Simulation summary

| formula | symmetry | case | theory | remark | result |
|---|---|---|---|---|---|
| GdPd2Ge | Pnma, orthorhombic | - | r2SCAN | - | modulus of elasticity in shear 41.0 GPa; Young's modulus E 111 GPa; Poisson's coefficient ν 0.35; crystal density 9.93 g/cm3; B 123 GPa; elastic anisotropy index Aᵁ 0.30 |
| WP | P63/mmc, hexagonal | - | the Boltzmann equation for a metal (on r2SCAN's electron-phonon coupling, with PBEsol's spin-orbit correction) | - | electron MFP at room temperature (r²SCAN, incl. SOC correction if any) 5.1 nm; phonon contribution to the electrical resistivity at room temperature at the r2SCAN level, with any spin-orbit coupling (SOC) correction included 22.18 uOhm cm; ρ(300 K) for 8 nm × 8 nm wire 20.3 uOhm cm; τ_Drude (300 K, r2SCAN, SOC-corrected where applicable) 6.2 fs; resistivity along the most resistive direction divided by that along the least resistive (r²SCAN, any spin-orbit correction included) 2.21; r2SCAN electron-phonon resistivity at room temperature in the lowest-resistivity direction, including any SOC correction 14.08 uOhm cm |
| Pt2In3 | P-3m1, trigonal | Be atom occupying an In lattice site (11-fold site), substitution level 1/18 | r2SCAN | doubtful | substitution energy E_sub 0.91 eV |
| YPt2Zn | P4/mmm, tetragonal | - | HSE06 | - | calculated E_gap 0.00 eV |
| BaBeNpS4 | P21/m, monoclinic | - | r2SCAN shifted to the HSE06 gap | - | static refractive index n(0) 2.67; high-frequency relative permittivity 7.10; optical constant n at 589 nm 2.77; optical anisotropy Δn in the long-wavelength limit 0.258; birefringence at a wavelength of 589 nm 0.528; direct optical absorption onset E_onset at 1 μm⁻¹ 1.38 eV |
| La2In3SnTe6 | C2/m, monoclinic | - | r2SCAN+rVV10 | - | ⟨q_Bader⟩(La) 1.68 e; ⟨q_Bader⟩(In) 0.59 e; ⟨q_Bader⟩(Sn) 0.67 e; ⟨q_Bader⟩(Te) -0.96 e |
| Cd3ZnS2Te2 | P3m1, trigonal | (11-20) surface plane, slab thickness = 6.4 Å | PBEsol+D3(BJ) | - | E_vac − E_VBM 5.71 eV |
| NaCr3O8 | C2/m, monoclinic | - | r2SCAN+U | without LO-TO splitting | top zone-centre optical mode 1043 cm-1 |
| NiSeO2 | P1, triclinic | - | r2SCAN+U | - | Ni-projected ⟨ωph⟩ 188 cm-1; Se-projected ⟨ωph⟩ 194 cm-1; O-projected ⟨ωph⟩ 415 cm-1 |
| BiSc6Te5 | C2/m, monoclinic | - | r2SCAN+rVV10 | - | ωp 4.01 eV; rms Fermi velocity ⟨v_F²⟩^(1/2) 4.87 ×10⁵ m/s; figure of merit ρ0λ 15.8 ×10⁻¹⁶ Ω m²; lowest free-carrier plasma energy 3.66 eV; maximum plasma frequency 4.22 eV; ρλ product along the best axis 14.6 ×10⁻¹⁶ Ω m² |
| B2 CuZn | - | - | r2SCAN | - | daylight transmittance of a 10 nm film 71 %; average interband ε₂ between 800 and 2500 nm 0.04 |
| Cu2GaAlO4 | Pnnm, orthorhombic | - | PET-OMAD-S (machine-learned potential) | - | polycrystalline shear modulus in the Voigt-Reuss-Hill approximation 64.88 GPa; Young's modulus E in the Hill approximation 172.7 GPa; Poisson's ratio (Voigt–Reuss–Hill average) 0.331; longitudinal sound velocity vl (polycrystalline) 6.695 km s⁻¹; transverse sound velocity vt of the polycrystalline aggregate 3.364 km s⁻¹; θD from elastic constants 514.2 K |
| Ga2ZrCl6 | P21/c, monoclinic | - | r2SCAN+rVV10 | - | effective mass mn* for electrons 2° away from the c axis 1.6 m_e; me*[010] 2.0 m_e; effective electron mass at 2° to the a* axis 6.8 m_e |
| Mg2TiO4 | Pbam, orthorhombic | - | r2SCAN | - | C11 333 GPa; C12 76.4 GPa; C13 43.3 GPa; C22 281 GPa; C23 102 GPa; C33 388 GPa |
| AcNbO4 | I41/a | (112) surface | r2SCAN | - | specific surface energy 0.97 J m-2 |
| Sc2HfVO6 | R3 | - | r2SCAN+U | - | Weiss temperature θW -28 K |
| NaCoF6 | R-3m | - | r2SCAN+U | - | shortest Co–F distance 1.75 angstrom; shortest Na–F distance 2.62 angstrom |
| h-LuMnO3 | P63cm, hexagonal | - | vdW-DF3-opt2 | - | effective isotropic shear modulus μ 75.2 GPa; isotropic Young's modulus 196 GPa; orientation-averaged Poisson's ratio 0.306; C11 228 GPa; C12 118 GPa; C13 128 GPa |
| La7Mo7O30 | R-3, rhombohedral | - | r2SCAN+U | - | modulus of elasticity in shear 55.5 GPa; Young's modulus E 143 GPa; Poisson's coefficient ν 0.29; crystal density 6.09 g/cm3; B 114 GPa; elastic anisotropy index Aᵁ 0.43 |
| Co2AlSi | P4/mmm | - | r2SCAN+rVV10 | - | volume 10.8 Å³ per atom |
| Hg0.633Ti0.367Se | P1, triclinic | randomly substituted solid solution | r2SCAN+rVV10 | The cell didn't keep the structure that is given, since its atoms moved up to 3.6 Å from their sites and it was strained by 6%, so its values are those of a distorted form | E_mix -111.9 meV atom⁻¹; regular solution parameter Ω -0.964 eV per shared site; net spin magnetic moment per atom 0.07 μ_B/atom; crystal density 7.06 g/cm3; excess volume relative to Vegard's law -4.4 % |
| Cs4K2CuSi2O8 | P42/mnm, tetragonal | - | r2SCAN+SOC | - | Cu orbital moment for magnetization along the c axis 0.021 Bohr magnetons; local orbital moment on Cu for spin quantisation along the a axis 0.044 Bohr magnetons |
| Sc4Nb2C3Bi3 | C2/c, monoclinic | - | r2SCAN | - | Sc 3d partial density of states at the Fermi level per eV per Sc atom 0.46; Nb 4d partial density of states at the Fermi level per eV per Nb atom 0.81; C 2p partial density of states at the Fermi level per eV per C atom 0.092; Bi 6s partial density of states at the Fermi level per eV per Bi atom 0.027; Bi 6p partial density of states at the Fermi level per eV per Bi atom 0.43 |
| AmTi2O6 | C2/m | - | r2SCAN shifted to the HSE06 gap | - | index of refraction at 14° to the a-axis for a wavelength of 589 nm 2.33; RI (λ = 589 nm, close to the ac-plane normal) 2.33; n(589 nm) at 17° from c 2.37 |